Simulation summary

optB88-vdW gives HfGe (P6_3/mmc) a density of electronic states g(E) within roughly 0.2 eV on either side of the Fermi level of 0.349 states/eV per atom and a ⟨v_F⟩ of 4.907 10⁵ m/s. BEEF-vdW gives Zr2MoAu (Fm-3m) a lowest q = 0 optical phonon frequency ν_opt (minus sign if imaginary) of 121.4 cm-1. r2SCAN meta-GGA gives Sc2FeZn3 (R-3m) a V_zz at the Zn nucleus of -3.78 ×10²¹ V/m², a (V_xx − V_yy)/V_zz at the Zn site of 0.41, a magnitude of C_Q(Zn) of 11.2 MHz and a maximum zinc nuclear quadrupole resonance (NQR) frequency of 3.25 MHz. r2SCAN with HSE06 band edges gives H in an interstitial position (H_i) in BeCN2 (I-42d) a trap level E_t − E_v (+1/-1) of 2.88 eV and a trap depth E_c − E_t (+1/-1) of 2.93 eV. r2SCAN meta-GGA predicts that OsLiF6 (R-3) (T = 300 K) has a lattice thermal conductivity of 1.7 W m-1 K-1, an isotope-pure lattice thermal conductivity (LTC) of 1.7 W m-1 K-1, a lattice thermal conductivity of a polycrystal with 100 nm grains of 1.4 W m-1 K-1, a lattice thermal diffusivity (D_lat) of 0.63 mm²/s, an isochoric heat capacity Cv of 2.67 MJ/(m³ K) and a heat-capacity-weighted anharmonic linewidth-to-frequency ratio in percent of 7.9. r2SCAN meta-GGA predicts that Er3Ni13B2 (P6/mmm) has a ΔE_f of -0.4 eV per atom. r2SCAN meta-GGA predicts that Pb2ZnTeO6 (C2/m) has a conduction-band effective mass of 0.53 mₑ. HSE06 hybrid DFT gives Al on C's site next to Si on C's site in C (Fd-3m) a trap level E_t − E_v (+1/0) of 2.61 eV, a trap depth E_c − E_t (+1/0) of 2.69 eV, a trap level E_t − E_v (0/-1) of 3.08 eV, a trap depth E_c − E_t (0/-1) of 2.23 eV, a trap level E_t − E_v (-1/-3) of 5.25 eV and a trap depth E_c − E_t (-1/-3) of 0.05 eV. r2SCAN meta-GGA gives Zr2FeGa8 (P4/mmm) a Zr 4d PDOS at E_F (states/eV/Zr atom) of 0.59, a Fe 3d PDOS at E_F (states/eV/Fe atom) of 1.26, a Ga 4s PDOS at E_F (states/eV/Ga atom) of 0.079 and a Ga 4p PDOS at E_F (states/eV/Ga atom) of 0.22. r2SCAN+rVV10 gives rocksalt LaSb (Fm-3m) an interband absorption edge of 0.32 eV, an opaque-surface solar absorptance α_sol of 62 %, a daylight transmission at 10 nm thickness of 39 % and an average interband dielectric loss factor ε″ over the 800–2500 nm band of 11. HSE06 with spin–orbit coupling gives p-type carriers in ZnCa3Ge5O14 (P321) (remark: The holes are so heavy that they may hop rather than move in bands, which the calculation assumes) a Seebeck coefficient S at T = 900 K and doping concentration 1e+18 cm⁻³ of 817 μV K⁻¹, a Seebeck coefficient S at T = 900 K and doping concentration 1e+19 cm⁻³ of 618 μV K⁻¹, a Seebeck coefficient S at T = 900 K and doping concentration 1e+20 cm⁻³ of 420 μV K⁻¹ and a Seebeck coefficient S at T = 900 K and doping concentration 1e+21 cm⁻³ of 217 μV K⁻¹. r2SCAN meta-GGA gives NiSiTe (Pca21) a Fermi-level density of states of 0.12 per eV per atom. DFT (PBEsol) predicts that AlInAsSb (R3m) has a lowest q = 0 optical phonon frequency ν_opt (minus sign if imaginary) of 32.02 cm-1. mBEEF gives PtFe3 (Immm) a density of electronic states g(E) within roughly 0.2 eV on either side of the Fermi level of 0.606 states/eV per atom, a ⟨v_F⟩ of 4.071 10⁵ m/s, a spin polarization P close to the Fermi level of -59.57 % and a highest spin moment of any atom of 2.878 μ_B. Experiment gives PtFe3 (ordered fcc, Pm-3m) an ordered moment of 2.7 μB (for Fe). optPBE-vdW predicts that AlSiTe (C2/m) has a calculated energy gap of 1.1 eV. r2SCAN meta-GGA gives RhNiV2 (I4/mmm) an unscreened intraband plasma energy of 6.07 eV, a lowest bare plasma energy over all polarisations of 6.01 eV, an energy of the lowest plasmon mode of 12.00 eV, a localised surface plasmon Q factor (−ε_1/ε_2) for 633 nm light of 0.18, an opaque-surface solar absorptance α_sol of 33 % and a daylight transmission at 10 nm thickness of 12 %.